Simulation summary

ZnMn$_{2}$CrO$_{6}$ in P1 / r2SCAN+U / elastic constant (C24) 25.2 GPa / elastic constant (C25) -16.1 GPa / elastic constant (C26) 1.2 GPa / elastic constant (C34) 17.3 GPa / elastic constant (C35) -6.6 GPa / elastic constant (C36) 1.1 GPa
MnHfF$_{6}$ in Fm-3m, yttrium-for-hafnium substitution, sublattice concentration 1/4 / r2SCAN / lattice constant a 8.201 Å / mean distance from the doped site to its 6 nearest neighbours 2.166 Å / change in volume per atom -0.307 %
PdSi/BP(001) interface / r2SCAN / interface energy 0.99 J/m²
ZnFe$_{2}$(PO$_{4}$)$_{2}$ in C2/c / r2SCAN+U / energy above hull 37 meV/atom / density 4.17 g/cm³
Sr$_{4}$MgRu$_{3}$O$_{12}$ in Im-3m / HSE06 / computed band gap 0.78 eV
strontianite (SrCO$_{3}$), lithium-for-strontium substitution / HSE06 (remark: further charges may be stable) / transition level above valence band (0/-1) 0.78 eV / transition level below conduction band (0/-1) 5.67 eV
ordered lithium ferrite (LiFe$_{5}$O$_{8}$) / r2SCAN + SOC / spin magnetisation 0.40 T [experiment: saturation magnetisation = 0.39 T (saturation)]
RbKHgBr$_{4}$ in P2$_{1}$/m / r2SCAN+rVV10 / field gradient Vzz (Rb) -1.73 ×10²¹ V/m² / field gradient's asymmetry (Rb) 0.01 / quadrupole coupling size (Rb) 5.57 MHz / highest NQR line (Rb) 2.78 MHz / field gradient Vzz (K) -0.84 ×10²¹ V/m² / field gradient's asymmetry (K) 0.77